Computed values

lutetium uranium oxide (LuUO$_4$) in R-3m was studied in r²SCAN+U shifted to the HSE06 gap, where its ordinary index n$_o$ at 589 nm (E ⊥ c) equals 2.25 and its refractive index for 589 nm light polarised parallel to the c-axis equals 2.34.